Computed values

rhombohedral perovskite lanthanum aluminate, (Si_Al + F_O) complex by PBE0 -> Eb (F_O⁺ + Si_Al⁺ ⇌ (F_O–Si_Al)²⁺, positive if bound) -0.25 eV
monoclinic HfO2 in P21/c, C on O's site next to interstitial F by PBE0 (remark: the host may rearrange around C_O–F_i(-1); C_O–F_i can rearrange into a lower defect; F_i can rearrange into a lower defect) -> Eb (C_O⁰ + F_i⁻ ⇌ (C_O–F_i)⁻, positive if bound) 1.49 eV
α-quartz germanium dioxide, (V_Ge + P_Ge) complex by HSE06 (remark: the host may rearrange around P_Ge–v_Ge(0); P_Ge–v_Ge can rearrange into a lower defect; v_Ge can rearrange into a lower defect) -> Eb (P_Ge⁺ + V_Ge⁻ ⇌ (P_Ge–V_Ge)⁰, positive if bound) 2.05 eV
gallium nitride, (Sn_Ga + Si_Ga) complex by HSE06 -> Eb (EF at the VBM, positive if bound) -0.42 eV, Eb (EF at midgap, positive if bound) -0.42 eV, Eb (EF at the CBM, positive if bound) -0.42 eV, Eb (neutral defects, positive if bound) -0.42 eV
A-lanthanum oxide, (Y_La + Y_La) complex by HSE06 -> Eb (Fermi level at the host's own trapped hole's level, positive if bound) 0.04 eV, Eb (EF at midgap, positive if bound) 0.03 eV, Eb (neutral defects, positive if bound) 0.03 eV
monoclinic zirconia, (Sc_Zr + Nb_Zr) complex by r2SCAN -> Eb (Nb_Zr⁺ + Sc_Zr⁻ ⇌ (Nb_Zr–Sc_Zr)⁰, positive if bound) 0.25 eV, Eb (Nb_Zr⁰ + Sc_Zr⁻ ⇌ (Nb_Zr–Sc_Zr)⁻, positive if bound) 0.04 eV, Eb (Nb_Zr⁻ + Sc_Zr⁻ ⇌ (Nb_Zr–Sc_Zr)²⁻, positive if bound) -0.14 eV
alpha-alumina, (V_O + C_Al) complex by r2SCAN (remark: C_Al–v_O(-4) can rearrange into a lower defect; C_Al–v_O(-4) may not be converged; C_Al–v_O can rearrange into a lower defect; the host may rearrange around C_Al–v_O(-4); the host may rearrange around C_Al(-3)) -> Eb (C_Al³⁻ + V_O⁻ ⇌ (C_Al–V_O)⁴⁻, positive if bound) 2.07 eV
IGZO in P2/m, (Zn_Ga + W_In) complex, ordered mixed crystal by HSE06 (remark: W_In(+3) may not be converged) -> Eb (W_In³⁺ + Zn_Ga⁻ ⇌ (W_In–Zn_Ga)²⁺, positive if bound) 0.95 eV
β-gallium oxide in C2/m, (Be_Ga + Be_Ga) complex by HSE06 -> Eb (Be_Ga⁰ + Be_Ga⁰ ⇌ (Be_Ga–Be_Ga)⁰, positive if bound) 0.07 eV, Eb (Be_Ga⁻ + Be_Ga⁰ ⇌ (Be_Ga–Be_Ga)⁻, positive if bound) 0.09 eV, Eb (Be_Ga⁻ + Be_Ga⁻ ⇌ (Be_Ga–Be_Ga)²⁻, positive if bound) -0.31 eV
4H-silicon carbide, (Si_C + Ge_Si) complex by HSE06 (remark: Ge_Si–Si_C(0) can rearrange into a lower defect) -> Eb (EF at midgap, positive if bound) 0.10 eV, Eb (EF at the CBM, positive if bound) 0.10 eV, Eb (neutral defects, positive if bound) 0.10 eV
aluminum nitride, (Sc_Al + Mg_Al) complex by HSE06 -> Eb (EF at the VBM, positive if bound) 0.03 eV, Eb (EF at midgap, positive if bound) 0.01 eV, Eb (EF at the CBM, positive if bound) 0.01 eV, Eb (neutral defects, positive if bound) 0.03 eV
silicon, (N_i + N_i) complex by HSE06 -> Eb (N_i⁰ + N_i⁰ ⇌ (N_i–N_i)⁰, positive if bound) 4.00 eV
zinc oxide, (Zn_i + Na_Zn) complex by HSE06 (remark: Na_Zn–Zn_i(+1) has rearranged away from the named sites; a level of Na_Zn may be missing) -> Eb (EF at the VBM, positive if bound) 2.36 eV, Eb (EF at midgap, positive if bound) 2.36 eV, Eb (EF at the CBM, positive if bound) 2.36 eV, Eb (neutral defects, positive if bound) 4.89 eV
β-silicon nitride, (H_i + O_N) complex by HSE06 -> Eb (O_N⁺ + H_i⁺ ⇌ (O_N–H_i)²⁺, positive if bound) -0.86 eV
zinc-blende InP in F-43m, N on P's site next to Sn on In's site by r2SCAN -> Eb (N_P⁰ + Sn_In⁺ ⇌ (N_P–Sn_In)⁺, positive if bound) -0.12 eV
tungstenite (tungsten disulfide) in P63/mmc, (H_i + Ta_W) complex by HSE06 -> Eb (EF at the VBM, positive if bound) 0.81 eV, Eb (EF at midgap, positive if bound) 0.81 eV, Eb (neutral defects, positive if bound) 1.83 eV
HfZrO4 in Pc, Al on Hf's site next to Ti on Hf's site, an ordered alloy by r2SCAN (remark: Al_Hf–Ti_Hf can rearrange into a lower defect) -> Eb (Al_Hf⁰ + Ti_Hf⁰ ⇌ (Al_Hf–Ti_Hf)⁰, positive if bound) 0.18 eV, Eb (Al_Hf⁻ + Ti_Hf⁰ ⇌ (Al_Hf–Ti_Hf)⁻, positive if bound) 0.18 eV, Eb (Al_Hf⁻ + Ti_Hf⁻ ⇌ (Al_Hf–Ti_Hf)²⁻, positive if bound) -0.03 eV, Eb (Al_Hf⁻ + Ti_Hf²⁻ ⇌ (Al_Hf–Ti_Hf)³⁻, positive if bound) -0.15 eV
hafnon (hafnium silicate), (H_i + H_i) complex by PBE0 -> Eb (H_i⁺ + H_i⁺ ⇌ (H_i–H_i)²⁺, positive if bound) -0.25 eV, Eb (H_i⁻ + H_i⁺ ⇌ (H_i–H_i)⁰, positive if bound) 1.55 eV, Eb (H_i⁻ + H_i⁻ ⇌ (H_i–H_i)²⁻, positive if bound) 0.03 eV
cubic yttrium oxide in Ia-3, (V_Y + Ge_Y) complex by HSE06 -> Eb (EF at midgap, positive if bound) 1.28 eV
aluminum arsenide, (V_Al + O_As) complex by HSE06 (remark: v_Al(+1) can rearrange into a lower defect; v_Al can rearrange into a lower defect) -> Eb (EF at the VBM, positive if bound) 1.35 eV
ZrSiO4 in I41/amd, F on O's site next to a vacancy of Si by HSE06 (remark: F_O–v_Si(+1) can rearrange into a lower defect; the host may rearrange around F_O–v_Si(+1); F_O–v_Si can rearrange into a lower defect; v_Si(0) can rearrange into a lower defect; the host may rearrange around v_Si(0); v_Si can rearrange into a lower defect) -> Eb (F_O⁺ + V_Si⁰ ⇌ (F_O–V_Si)⁺, positive if bound) 2.00 eV
romarchite (tin monoxide), (V_O + N_O) complex by r2SCAN -> Eb (N_O⁻ + V_O²⁺ ⇌ (N_O–V_O)⁺, positive if bound) 0.64 eV, Eb (N_O⁻ + V_O⁰ ⇌ (N_O–V_O)⁻, positive if bound) 0.15 eV
rutile titanium dioxide in P42/mnm, (Ga_Ti + Ga_Ti) complex by HSE06 (remark: sensitive to the host's soft mode; Ga_Ti–Ga_Ti can rearrange into a lower defect) -> Eb (Fermi level at the host's own trapped hole's level, positive if bound) 0.16 eV, Eb (EF at midgap, positive if bound) 0.14 eV, Eb (Fermi level at the host's own trapped electron's level, positive if bound) 0.14 eV, Eb (neutral defects, positive if bound) 0.29 eV
germanium, (S_Ge + C_Ge) complex by HSE06 -> Eb (C_Ge⁰ + S_Ge⁺ ⇌ (C_Ge–S_Ge)⁺, positive if bound) 0.57 eV, Eb (C_Ge⁰ + S_Ge⁰ ⇌ (C_Ge–S_Ge)⁰, positive if bound) 0.76 eV
low quartz (silica), (Sn_Si + Mg_Si) complex by HSE06 -> Eb (EF at midgap, positive if bound) 0.04 eV